{"compound": "Ni₉Sb₂Ti", "space_group": "P4/mmm, #123", "method": "r2SCAN", "titanium 3d occupation number per atom": 2.9, "occupied Ti 3d band centre relative to EF [eV]": -2.91, "nickel 3d occupation number per atom": 8.9, "occupied Ni 3d band centre relative to EF [eV]": -2.17, "antimony 5s occupation number per atom": 1.6, "occupied Sb 5s band centre relative to EF [eV]": -11.16}
{"compound": "AgCN₆O₂", "space_group": "P2/c, #13", "method": "r2SCAN", "nitrogen 2p occupation number per atom": 2.7, "occupied N 2p band center relative to the valence band maximum [eV]": -5.54}